1L-WS2/1L-WSeTe; r2SCAN+rVV10 with HSE06 band edges; ΔEc (WS2 relative to WSeTe) -0.593 eV
1L-MgAl2Se4/1L-HfNI; r2SCAN+rVV10 with HSE06 band edges; ΔEc (MgAl2Se4 relative to HfNI) 0.580 eV
1L-PdSe2/1L-WTe2; r2SCAN+rVV10 with HSE06 band edges; ΔEc (PdSe2 relative to WTe2) -0.0301 eV
1L-W0.75Mo0.25Se2/1L-MoSeTe; r2SCAN+rVV10 with HSE06 band edges; ΔEc (W0.75Mo0.25Se2 relative to MoSeTe) -0.171 eV
PtTeSe on HfSe2; r2SCAN+rVV10 with HSE06 band edges; ΔEc (PtTeSe relative to HfSe2) 0.222 eV
1L-WSeS/1L-SnSe2; r2SCAN+rVV10 with HSE06 band edges; ΔEc (WSeS relative to SnSe2) 1.05 eV